Calculated properties

Within HSE06+BSE, o-hafnium oxide [Pca2₁] is found to have a binding energy of the lowest zero-momentum exciton of 0.710 eV, a first bright exciton energy E_X of 5.546 eV and a refractive index n at 589 nm with electron-hole interaction of 2.155. Measurements on HfO2 (phase not stated) find a refractive index of 2.122 (at 589 nm).
rhombohedral bismuth oxyfluoride (BiOF) [R-3m] (at 3 GPa) was studied in HSE06+BSE, where its binding energy of the lowest zero-momentum exciton equals 0.389 eV and its refractive index n at 589 nm with electron-hole interaction equals 2.328. Measurements on BiOF (zavaritskite, P4/nmm) at ambient pressure find a refractive index of 2.213 (at 589 nm).
Within HSE06+BSE, cubic TaAlF₆ [Fm-3m] is found to have a binding energy of the lowest zero-momentum exciton of 1.570 eV, a first bright exciton energy E_X of 2.766 eV and a refractive index n at 589 nm with electron-hole interaction of 1.746.
Cs2KInCl6 [R-3] was studied in HSE06+BSE, where its binding energy of the lowest zero-momentum exciton equals 1.663 eV, its first bright exciton energy E_X equals 3.874 eV and its refractive index n at 589 nm with electron-hole interaction equals 1.762.
orthorhombic lithium tetrafluoroaluminate (LiAlF₄) [Cmmm] was studied in HSE06+BSE, where its binding energy of the lowest zero-momentum exciton equals 1.789 eV, its first bright exciton energy E_X equals 8.817 eV and its refractive index n at 589 nm with electron-hole interaction equals 1.437.
Within HSE06+BSE, monoclinic SiSSe [P2₁/c] is found to have a binding energy of the lowest zero-momentum exciton of 0.670 eV and a refractive index n at 589 nm with electron-hole interaction of 2.392.
zircon-type ScVO4 [I41/amd] (at 8 GPa) was studied in HSE06+BSE, where its binding energy of the lowest zero-momentum exciton equals 0.440 eV and its refractive index n at 589 nm with electron-hole interaction equals 2.303.
Within HSE06+BSE, trigonal BaTiAs₂O₈ [P-3] is found to have a binding energy of the lowest zero-momentum exciton of 1.063 eV, a first bright exciton energy E_X of 4.138 eV and a refractive index n at 589 nm with electron-hole interaction of 2.054.
rhombohedral CsBrF₂ [R-3m] was studied in HSE06+BSE, where its binding energy of the lowest zero-momentum exciton equals 3.917 eV and its first bright exciton energy E_X equals 3.294 eV.
Within HSE06+BSE, triclinic C₄H₈N₁₀O₈ [P-1] is found to have a binding energy of the lowest zero-momentum exciton of 2.165 eV and a first bright exciton energy E_X of 2.181 eV.
orthorhombic CsHO [Cmc2₁] was studied in G0W0+BSE, where its binding energy of the lowest zero-momentum exciton equals 0.655 eV and its refractive index n at 589 nm with electron-hole interaction equals 1.718.
Within HSE06+BSE, t-lanthanum vanadate (remark: doubtful) is found to have a binding energy of the lowest zero-momentum exciton of 1.071 eV, a first bright exciton energy E_X of 3.954 eV and a refractive index n at 589 nm with electron-hole interaction of 2.113.